{"compound": "cubic perovskite NaNbO3", "method": "GGA-PBE", "unit cell volume (5 atoms) [Å³]": 62.94}
{"compound": "β-Sn-type InSb", "method": "PET-OMat-S (machine-learned potential)", "unit cell volume (4 atoms) [Å³]": 113.1}
{"compound": "tetragonal Al1 Cu1 Hg2 S4", "space_group": "I-4", "method": "r²SCAN", "unit cell volume (Z = 2) [Å³]": 349.0}
{"compound": "tetragonal Mg1 Mn1 O3", "space_group": "I4/mcm", "method": "GGA-PBE", "unit cell volume [Å³]": 194.0, "number of atoms in the cell": 20, "volume per atom [Å³]": 9.701}
{"compound": "Cs2RbKF4", "space_group": "P2/m", "method": "r²SCAN", "unit cell volume [Å³]": 190.0, "number of atoms in the cell": 8, "volume per atom [Å³]": 23.75}
{"compound": "trigonal C36 Ge1 Si35", "space_group": "P3m1", "method": "r²SCAN", "unit cell volume [Å³]": 746.6, "number of atoms in the cell": 72, "volume per atom [Å³]": 10.37}
{"compound": "CuI", "space_group": "Cmme", "method": "r2SCAN+D4", "unit cell volume (Z = 4) [Å³]": 216.6, "volume per atom [Å³]": 27.07}
{"compound": "hexagonal Ba1 Si2", "space_group": "P6/mmm", "method": "r²SCAN", "unit cell volume (Z = 1) [Å³]": 76.23}
{"compound": "rhombohedral Ca2 O8 Sr1 V2", "space_group": "R-3", "method": "r2SCAN+U", "unit cell volume (hexagonal axes, Z = 3) [Å³]": 509.3, "volume per atom [Å³]": 13.06}
{"compound": "orthorhombic Al2 In2 N1 P3", "space_group": "Pmm2", "method": "HISS", "unit cell volume [Å³]": 156.7, "number of atoms in the cell": 8, "volume per atom [Å³]": 19.59}
{"compound": "hexagonal Ni6 Sc1 Zn1", "space_group": "P-6m2", "method": "r²SCAN", "unit cell volume [Å³]": 94.43, "number of formula units Z": 1}
{"compound": "tetragonal Ag1 Cd1 Cu1 S4 Si1", "space_group": "I-4", "method": "r2SCAN+rVV10", "unit cell volume (16 atoms) [Å³]": 324.5}
{"compound": "trigonal As1 Ga2 Sb1", "space_group": "P3m1", "method": "PBE+D3", "unit cell volume [Å³]": 104.9, "number of formula units Z": 1}
{"compound": "orthorhombic O4 Sn3 Zn1", "space_group": "Amm2", "method": "PBE+D3", "unit cell volume [Å³]": 289.8, "number of atoms in the cell": 16}
{"compound": "tetragonal Co1 Cr1 Mn1 O4", "space_group": "P4122", "method": "r2SCAN+U", "unit cell volume [Å³]": 288.1, "number of atoms in the cell": 28}
{"compound": "tetragonal Ca1 Hf2 Ir2", "space_group": "I4/mmm", "method": "PET-OMat-S (machine-learned potential)", "unit cell volume (Z = 2) [Å³]": 222.5}
{"compound": "SnPtSe4", "space_group": "C2/m", "method": "PBE+D3(BJ)", "unit cell volume [Å³]": 275.0, "number of atoms in the cell": 12}
{"compound": "monoclinic La1 Mo2 N6 Y1", "space_group": "Pm", "method": "GGA-PBEsol", "unit cell volume [Å³]": 158.2, "number of atoms in the cell": 10}
{"compound": "hexagonal Ge1 Ni2", "space_group": "P63/mmc", "method": "r²SCAN", "unit cell volume (6 atoms) [Å³]": 69.00}
{"compound": "LiLuHfTaO5N", "space_group": "P21", "method": "r²SCAN", "unit cell volume (20 atoms) [Å³]": 247.6, "volume per atom [Å³]": 12.38}
{"compound": "cubic Ag1 In1 Te2", "space_group": "Fd-3m", "method": "r²SCAN", "unit cell volume (64 atoms) [Å³]": 1742}
{"compound": "rhombohedral Bi1 F6 K1", "space_group": "R-3", "method": "BLYP+U", "unit cell volume (hexagonal axes) [Å³]": 432.7, "number of formula units Z": 3}
{"compound": "cubic Hf1 O6 Si1 Sr2", "space_group": "Fm-3m", "method": "GGA-PBEsol", "unit cell volume (Z = 4) [Å³]": 460.3, "volume per atom [Å³]": 11.51}
{"compound": "hexagonal As1 I3 Li6", "space_group": "P63mc", "method": "r2SCAN+D4", "unit cell volume (20 atoms) [Å³]": 511.6}